{"formula": "Ga3RuTi6", "sg": "#11", "xc": "r²SCAN", "mean Bader charge (Ti) [e]": 0.96, "mean Bader charge (Ru) [e]": -1.98, "mean Bader charge (Ga) [e]": -1.26}
{"formula": "CuKBr3", "sg": "#14", "xc": "r2SCAN+U+rVV10", "energy above hull [meV/atom]": 0.0, "density [g/cm³]": 4.18}
{"formula": "MoCaSr2O6", "sg": "#14", "case": "Li-for-Ca substitution", "xc": "r2SCAN with HSE06 band edges", "emission width at 300 K (electron capture at charge 0) [eV]": 0.70}
{"formula": "Ga7AgMg2", "sg": "#115", "xc": "r²SCAN", "nearest neighbours (Ga–Ga) [Å]": 2.42, "nearest neighbours (Ag–Ga) [Å]": 2.62, "nearest neighbours (Mg–Ga) [Å]": 3.03}
{"formula": "NiAs-type BiRh", "case": "(10-11) surface plane, sites: 1", "xc": "RPA, on RPBE's structures", "adsorption energy of H in the RPA [eV]": -0.07}
{"formula": "InMgSc2", "sg": "#63", "xc": "r²SCAN", "quadrupole coupling size (Mg) [MHz]": 1.89, "highest NQR line (Mg) [MHz]": 0.554, "field gradient Vzz (In) [×10²¹ V/m²]": 1.22, "field gradient's asymmetry (In)": 0.69, "quadrupole coupling size (In) [MHz]": 22.8, "highest NQR line (In) [MHz]": 3.65}
{"formula": "Ni2Ta3Hf", "sg": "#42", "xc": "r²SCAN", "mean Bader basin volume (Hf) [Å³]": 14.0, "mean Bader basin volume (Ta) [Å³]": 17.3, "mean Bader basin volume (Ni) [Å³]": 14.7}
{"formula": "Zn2Rh3Sc2", "sg": "#12", "xc": "r²SCAN", "states at the Fermi level per eV per atom of its element (Sc 3d)": 0.38, "states at the Fermi level per eV per atom of its element (Rh 4d)": 0.34, "states at the Fermi level per eV per atom of its element (Zn 3d)": 0.011}
{"formula": "CaY2Au3In3", "sg": "Amm2", "xc": "r²SCAN", "wavelength (dip in reflectance) [nm]": 490, "reflectance (dip in reflectance) [%]": 48}
{"formula": "CoRb2F6", "sg": "#225", "xc": "r2SCAN+U", "elastic constant (C11) [GPa]": 32.7, "elastic constant (C12) [GPa]": 16.4, "elastic constant (C44) [GPa]": 10.6}
{"formula": "Al3YSrO7", "sg": "#35", "xc": "r²SCAN", "electrons per atom (filled shells, Y 4d)": 1.1, "band centre from the valence band top (filled shells, Y 4d) [eV]": -2.17, "electrons per atom (filled shells, Al 3p)": 0.7, "band centre from the valence band top (filled shells, Al 3p) [eV]": -2.89, "electrons per atom (filled shells, O 2p)": 5.2, "band centre from the valence band top (filled shells, O 2p) [eV]": -1.83}
{"formula": "MgCoMn3O8", "sg": "R-3m", "xc": "r2SCAN+U shifted to the HSE06 gap", "calculated onset above band gap [eV]": 0.32, "onset of direct absorption at 10 per μm [eV]": 3.04, "direct absorption at 589 nm [per μm]": 0.00, "efficiency of an ideal solar cell 0.5 μm thick by direct absorption [%]": 9.2}